With r2SCAN shifted to the HSE06 gap, we obtain for NaBaAlF₆ (space group Pna2₁, #33) a static index of refraction (electronic only) of 1.42, a high-frequency dielectric constant of 2.03, a refractive index at a wavelength of 589 nm of 1.43, a Δn(λ → ∞) of 0.007, an optical birefringence at 589 nm of 0.007 and an Abbe number (ν_d) of 110. With r2SCAN, we obtain for BaBiO₂I (space group Cmcm, #63) a mean Ba Bader volume of 25.9 Å³, a mean Bi Bader volume of 23.1 Å³, a mean O Bader volume of 15.5 Å³ and a mean I Bader volume of 47.8 Å³.